Crystal	Space group	Theory	Result
Bi2Te3	Cm, No. 8	DFT-LDA	cell volume V 337.1 Å³; number of atoms in the cell 10
CeCmPo6	Amm2, No. 38	r²SCAN+rVV10	cell volume V (16 atoms) 548.3 Å³